compound	space group	method	remark	result
Nb3Ag	Pm-3m	DFT-PBEsol	-	volume of the unit cell (4 atoms) 69.12 Å³
AgIr2In3	P4/mmm	DFT (r2SCAN)	-	volume of the unit cell (6 atoms) 107.4 Å³
Bi2Al2Y5	Cmce	DFT-PBEsol	-	volume of the unit cell (36 atoms) 984.2 Å³
Sn4SiC3	P3m1	DFT-PBEsol	-	volume of the unit cell 138.1 Å³; number of atoms in the cell 8; volume per atom 17.26 Å³
NbTa4Ti3Gd4Ca3NaO28	P1	DFT (r2SCAN)	-	volume of the unit cell 561.0 Å³; number of formula units Z 1; volume per atom 12.75 Å³
RbLi2CeBr6	R-3	r2SCAN+U	-	volume of the unit cell (hexagonal axes, Z = 3) 1082 Å³
C14H8Cl2O2	P2/c	r2SCAN+rVV10	-	volume of the unit cell (52 atoms) 560.0 Å³
β-Sn3N4	P63/m	DFT (LDA)	-	volume of the unit cell 222.1 Å³; number of atoms in the cell 14; volume per atom 15.87 Å³
V2MgO6	Amm2	hybrid DFT (HSE06)	-	volume of the unit cell 267.1 Å³; number of formula units Z 2; volume per atom 14.84 Å³
InHfN2	P4/mmm	DFT-PBEsol	-	volume of the unit cell 48.88 Å³; number of formula units Z 1
WZnCa2O6	I4/m	DFT (r2SCAN)	-	volume of the unit cell 236.0 Å³; number of formula units Z 2; volume per atom 11.80 Å³
Cr2Ni6Pt	C2/m	DFT (r2SCAN)	-	volume of the unit cell (Z = 2) 207.5 Å³; volume per atom 11.53 Å³
ordered Hg0.5Zn0.5S	R3m	hybrid DFT (HSE06)	-	volume of the unit cell (hexagonal axes) 274.1 Å³; number of atoms in the cell 12
Dy4Te3S4	C2/m	r2SCAN+D4	-	volume of the unit cell (Z = 2) 602.4 Å³
Ti2HfScSb2	I4mm	DFT (r2SCAN)	-	volume of the unit cell 247.3 Å³; number of atoms in the cell 12
Cd3Se2Te	P3m1	DFT (LDA)	-	volume of the unit cell 176.9 Å³; number of atoms in the cell 6
Rh2Te3O9	P6_3/m	DFT (r2SCAN)	-	volume of the unit cell (Z = 2) 536.8 Å³
BiLaRbKSe4	P2/m	vdW-DF3-opt1	-	volume of the unit cell 251.6 Å³; number of formula units Z 1
Sr2ZnGeN	P21/m	HSE12s	-	volume of the unit cell 235.2 Å³; number of atoms in the cell 10; volume per atom 23.52 Å³
type-I clathrate K4Si23	-	DFT (r2SCAN)	-	volume of the unit cell 1091 Å³; number of atoms in the cell 54
BaPdRhCd	Pmn21	PET-OMat-S (machine-learned potential)	-	volume of the unit cell (8 atoms) 212.2 Å³
HBr phase III	Cmc21	r2SCAN+D3(BJ)	doubtful	volume of the unit cell (Z = 4) 175.7 Å³
InCuAu2	I4/mmm	DFT (r2SCAN)	-	volume of the unit cell (8 atoms) 135.8 Å³
cubic perovskite MnTlCl3	-	HSE06+D3	-	volume of the unit cell 128.4 Å³; number of formula units Z 1; volume per atom 25.68 Å³